Simulation summary

crystal	space group	system	functional	remark	result
hafnium oxyphosphate	No. 64	free holes	r2SCAN + SOC	-	Seebeck coefficient at 900 K and a carrier concentration of 1e+18 cm⁻³ 803 uV/K; Seebeck coefficient at 900 K and a carrier concentration of 1e+19 cm⁻³ 604 uV/K; Seebeck coefficient at 900 K and a carrier concentration of 1e+20 cm⁻³ 407 uV/K; Seebeck coefficient at 900 K and a carrier concentration of 1e+21 cm⁻³ 213 uV/K
C7F5N	Pc	-	HSE06+D3	-	theoretical density 1.859 g/cm³; average distance from each atom to its closest neighbor 1.303 Å; a 3.792 Å; b lattice parameter 6.523 Å; unit cell dimension c 13.98 Å; lattice parameter β (conventional cell) 94.50 °
P42/nmc HfO2(101) covered by Cmcm HfSi2(010), coincidence cell 4	-	-	r2SCAN+rVV10 with HSE06 band edges	this method failed a lab check: a barrier's change between two metals on one substrate	n-type Schottky barrier height 1.60 eV; p-type Schottky barrier height 4.71 eV
CoTiTe2	No. 64	-	r2SCAN+rVV10	-	electronic DOS at the Fermi energy 0.21 per eV per atom
Be4TeS3	No. 31	-	HSE	-	magnetic moment 0.0 μB per atom
Mn3O2F6	No. 7	-	HSE	-	computed energy band gap 1.1 eV
Ba3Mn2ZrO9	P63/mmc	-	r2SCAN+U shifted to the HSE06 gap	-	n_∞ 2.21; electronic dielectric constant 4.86; real refractive index (589 nm) 2.29; optical birefringence (λ → ∞) 0.067; double refraction for 589 nm light 0.082; Abbe coefficient 20
Y2NiRhAl4	No. 38	-	r²SCAN	-	unscreened free-carrier plasma energy ħω_p 3.78 eV; minimum unscreened plasma energy over polarizations 2.96 eV; energy of the lowest plasmon mode 14.88 eV; quasi-static Q_LSPR (−ε_1/ε_2) at 633 nm 0.08; solar absorptivity of the opaque material 43 %; luminous transmittance T_lum for a 10 nm thin film 27 %